{"formula": "monoclinic intermetallic La2Ru2Zn3", "sg": "C2/m, #12", "xc": "r2SCAN", "imaginary dielectric function ε2 (interband only) at 0.5 eV": 66, "imaginary dielectric function ε2 (interband only) at 0.75 eV": 44, "imaginary dielectric function ε2 (interband only) at 1 eV": 33, "imaginary dielectric function ε2 (interband only) at 1.25 eV": 29, "imaginary dielectric function ε2 (interband only) at 1.5 eV": 25, "imaginary dielectric function ε2 (interband only) at 2 eV": 20}
{"formula": "triclinic C19H20INO3", "sg": "P1, #1", "xc": "r²SCAN + SOC", "spin-orbit-induced spin splitting in the valence band [meV]": 0.00, "magnitude of the conduction-band spin splitting [meV]": 0.00}
{"formula": "AuIrTe4", "sg": "P2/m", "xc": "r²SCANh", "calculated minimum direct band gap [eV]": 0.92, "crystallographic density Dx [g/cm^3]": 9.07, "E_compound − E_competing phases [meV/atom]": -17}
{"formula": "Fm-3m GeTe(110) on I4/mmm Pr2O2Te(103)", "xc": "r²SCAN+rVV10", "W_sep [J/m^2]": 0.50, "shortest nearest-neighbor distance across the interface [Å]": 2.84, "interface dipole potential step ΔV [eV]": 0.63}
{"formula": "monoclinic Zn3Se2S", "sg": "Cc, #9", "case": "missing Zn atom (v_Zn), at (0.02, 0.42, 0.01), Wyckoff 4a", "xc": "r²SCAN with HSE06 band edges", "(-/2-) defect level above the top of the valence band [eV]": 1.15, "(-/2-) defect level below the bottom of the conduction band [eV]": 1.52}
{"formula": "tetragonal MgBi2O6 (magnesium bismuth oxide)", "sg": "P4_2/mnm, #136", "case": "substitutional Cr on the Bi site (Cr_Bi), substitution level 1/8", "xc": "LDA", "remark": "doubtful: it includes the strain energy of another functional's geometry", "substitution energy E_sub [eV]": -3.01}
{"formula": "tetragonal intermetallic Sr5Tl3", "sg": "I4/mcm, #140", "xc": "r2SCAN", "net magnetic moment μ [μB/atom]": 0.00}
{"formula": "cubic Ni3CoS4 (nickel cobalt sulfide)", "sg": "P-43m, #215", "xc": "r2SCAN", "bare plasma frequency ωpl [eV]": 2.90, "rms electron group velocity at EF [×10⁵ m/s]": 2.89, "bulk resistivity × electron mean free path [×10⁻¹⁶ Ω m²]": 18.3, "current spin polarisation P [%]": 44}